Computed values

Formula  Space group  Functional  Vzz(V) [×10²¹ V/m²]  Quadrupole asymmetry parameter for vanadium  Magnitude of the V quadrupole coupling constant [MHz]  max. NQR freq. (V) [MHz]  Vzz(Mn) [×10²¹ V/m²]  Quadrupole asymmetry parameter for manganese
MnPd6V2  #12  r2SCAN  -0.95  0.23  1.19  0.253  -2.27  0.11